Computed values

monoclinic LiZr5P6 (#12) by r2SCAN => energy above hull 0.0 meV/atom, cohesive energy 5.60 eV/atom, states at Fermi level 0.33 per eV per atom, unenhanced Sommerfeld coefficient 9.4 mJ/(mol K²), density 4.86 g/cm³
cubic LaPd3Se4 (#223) by r2SCAN, harmonic, at constant volume => harmonic heat capacity at 298 K by r2SCAN 191.2 J/(mol K)
tetragonal La14AlSn (#123) by r2SCAN => energy above hull 28 meV/atom, cohesive energy 4.04 eV/atom, states at Fermi level 1.03 per eV per atom, unenhanced Sommerfeld coefficient 38.7 mJ/(mol K²), density 6.28 g/cm³, formation energy with spin-orbit coupling -0.175 eV/atom
MnPtZn2 (Fm-3m) by r2SCAN => energy above hull 37 meV/atom, cohesive energy 3.42 eV/atom, states at Fermi level 0.30 per eV per atom, unenhanced Sommerfeld coefficient 2.80 mJ/(mol K²), density 11.24 g/cm³, formation energy with spin-orbit coupling -0.443 eV/atom